Computed values

formula	symmetry	functional	result
CaIn₂Te₄	I422	GGA-PBEsol	cell volume V 453.1 Å³; number of formula units Z 2; volume per atom 32.36 Å³
Mg₃HgS₃Se	Cm	GGA-PBEsol	cell volume V 385.2 Å³; number of formula units Z 2; volume per atom 24.07 Å³
GaSeBr	Pca2₁	HSE06+D3	cell volume V 322.2 Å³; number of atoms in the cell 12
Sb₈S₃	R3̄m	rev-vdW-DF2	cell volume V (hexagonal axes) 921.0 Å³; number of atoms in the cell 33; volume per atom 27.91 Å³
W₃Mo₃Re₂Si₁₆	Pmmm	r²SCAN	cell volume V (24 atoms) 318.7 Å³
Ba₆SnO₈	Fm3̄m	rigid-ion Morse (force field)	cell volume V (Z = 4) 1254 Å³
Sr₂SH₂	I4/mmm	r²SCAN	cell volume V 190.1 Å³; number of atoms in the cell 10; volume per atom 19.01 Å³
orthorhombic CaZrO₃	Pnma	PBE0	cell volume V (Z = 4) 256.8 Å³
BiNbO4	Pbcn	r2SCAN+rVV10	cell volume V 336.7 Å³; number of formula units Z 4; volume per atom 14.03 Å³
CuAu-ordered AlGaAs2	P-4m2	GGA-PBE	cell volume V 94.43 Å³; number of formula units Z 1
BaRu₂Ge₂	Fddd	r²SCAN	cell volume V (40 atoms) 863.6 Å³
Li₅PTe	P4/mmm	HSE	cell volume V 118.2 Å³; number of atoms in the cell 7